First-principles data

Calculations on a (001)-oriented surface of silver magnesium tin sulfide (Ag2MgSnS4) in P-42m with r²SCAN (remark: may be polar) yield a specific surface energy of 1.10 J/m². With r²SCAN, we obtain for a (110)-oriented surface of Be1 Ge2 N4 Zn1 in Pc (remark: may be polar) a specific surface energy of 2.00 J/m². Calculations on a (013)-oriented surface of copper palladium fluoride (CuPd2F6) in P21/c with r²SCAN+rVV10 (remark: perhaps lowered by a distortion) yield a specific surface energy of 0.83 J/m². Calculations on a (011)-oriented surface of Ra(NO3)2 (radium nitrate) in Pnma with r²SCAN+rVV10 yield a specific surface energy of 0.32 J/m². Calculations on a (101)-oriented surface of barium ruthenium germanide (BaRu2Ge2) in Fddd with r²SCAN yield a specific surface energy of 1.20 J/m². With r²SCAN+rVV10, we obtain for a (22-1)-oriented surface of thallium tin sulfide (Tl2Sn2S3) in C2/c a specific surface energy of 0.34 J/m². Calculations on a (210)-oriented surface of NaCl-type potassium hydride with r²SCAN yield a specific surface energy of 0.27 J/m². With r²SCAN+rVV10, we obtain for a (201)-oriented surface of Cd1 Cu2 Ga2 Hg3 Mg2 Te10 in C2 a specific surface energy of 0.48 J/m².